At the r2SCAN+D3(BJ) level, Br2 Si1 Y2 (space group R-3m, No. 166) shows a frequency of the lowest Γ-point optical mode (negative values denote imaginary frequencies) of 76.05 cm⁻¹. According to PET-OMat-S (machine-learned potential), Mg2 Mn2 Se1 Te3 (space group P-4m2, No. 115) (remark: not the ground state) has a frequency of the lowest Γ-point optical mode (negative values denote imaginary frequencies) of 39.14 cm⁻¹. At the DFT-PBEsol level, zirconium orthogermanate (space group I4_1/amd, No. 141) (-0.5% (001) biaxial strain) shows a frequency of the lowest Γ-point optical mode (negative values denote imaginary frequencies) of 90.82 cm⁻¹, an average κL at 300 K of 13.35 W/mK, a κ_lat ⊥ c at 300 K of 12.61 W/mK, a κL,c(300 K) of 14.81 W/mK and a lattice thermal conductivity (κxx + κyy + κzz)/3 at 300 K with one isotope per element of 13.54 W/mK. According to hybrid DFT (HSE06), NiAs-type baria (-2% (11-20) biaxial strain) has a frequency of the lowest Γ-point optical mode (negative values denote imaginary frequencies) of 81.65 cm⁻¹.